Simulation summary

IrPd7 [Fm-3m, #225] by HSE06 -> volume of the unit cell (Z = 4) 471.0 Å³
Ga2AlAs3 [Cm] by PBEsol -> conventional cell volume 546.6 Å³, number of formula units Z 4
Al3NiRu2 [Pmmm, #47] by PBE -> cell volume V 157.1 Å³, number of atoms in the cell 12
MgO13Te6 [R-3, #148] by r²SCAN -> cell volume V (hexagonal axes) 1727 Å³, number of formula units Z 6
CsH6InRu [P312, #149] by r²SCAN -> unit cell volume 131.0 Å³, number of atoms in the cell 9
hafnium disulphide (HfS2) [P63mc, #186] by optB88-vdW -> cell volume V 132.5 Å³, number of atoms in the cell 6
GePt2Si2 [P63/mmc, #194] by r²SCAN -> unit-cell volume (Z = 2) 164.3 Å³
Ba2O6TeZn [Fm-3m, #225] by r2SCAN+rVV10 -> unit cell volume (Z = 4) 534.4 Å³, volume per atom 13.36 Å³
ZrTiTa2Mo6 [Amm2] by MACE-MPA-0 (machine-learned potential) -> unit cell volume (20 atoms) 335.5 Å³
ScAlN2 [P-6m2] by PET-MAD-S 1.6+D3(BJ) (machine-learned potential) -> volume of the unit cell 46.33 Å³, number of formula units Z 1, volume per atom 11.58 Å³
In2TaTi3 [P4/mmm, #123] by PET-OMat-S (machine-learned potential) -> conventional cell volume (Z = 1) 113.0 Å³
AsNiTe [Pmn21, #31] by r²SCAN -> conventional cell volume 116.6 Å³, number of atoms in the cell 6, volume per atom 19.44 Å³